Computed values

* Pd7GeP2 [I4/mmm]: r²SCAN colour parameter L* 81, a* coordinate in CIELAB color space -2, CIE 1976 b* coordinate 9, CIELAB chroma 9
* Y4Ru3 [I-43m]: r²SCAN colour parameter L* 76, a* coordinate in CIELAB color space 3, CIE 1976 b* coordinate 6, CIELAB chroma 7
* AgSeS [P2/m]: r²SCAN colour parameter L* 62, a* coordinate in CIELAB color space 7, CIE 1976 b* coordinate 29, CIELAB chroma 30
* RbAl2Br8 [C2/m]: r²SCAN+rVV10 colour parameter L* 35, a* coordinate in CIELAB color space 25, CIE 1976 b* coordinate 10, CIELAB chroma 27
* V6InSb [Pm-3]: r²SCAN colour parameter L* 80, a* coordinate in CIELAB color space -2, CIE 1976 b* coordinate 1, CIELAB chroma 2
* ordered Ba0.75Sr0.25Mg2 [P3m1]: r²SCAN colour parameter L* 82, a* coordinate in CIELAB color space 4, CIE 1976 b* coordinate 2, CIELAB chroma 5
* Y2RuAg [P4/mmm]: r²SCAN colour parameter L* 76, a* coordinate in CIELAB color space 1, CIE 1976 b* coordinate 5, CIELAB chroma 5
* Ni3Pt2 [I4/mmm]: r²SCAN colour parameter L* 86, a* coordinate in CIELAB color space 2, CIE 1976 b* coordinate 2, CIELAB chroma 3
* MnFe6Ge [P-6m2]: r²SCAN colour parameter L* 82, a* coordinate in CIELAB color space -2, CIE 1976 b* coordinate 0.00, CIELAB chroma 2
* NiAu6Zn [P4/mmm]: r²SCAN colour parameter L* 84, a* coordinate in CIELAB color space 3, CIE 1976 b* coordinate 10, CIELAB chroma 10
* CaV2Ir2 [I4/mmm]: r²SCAN colour parameter L* 75, a* coordinate in CIELAB color space -2, CIE 1976 b* coordinate 8, CIELAB chroma 8
* TmV6Sn6 [P6/mmm]: r²SCAN colour parameter L* 73, a* coordinate in CIELAB color space 2, CIE 1976 b* coordinate 3, CIELAB chroma 3